When PrLaCs₂Se₄ (space group P2/m) is calculated with r²SCAN+rVV10, the cell volume per atom is 35 Å3/atom.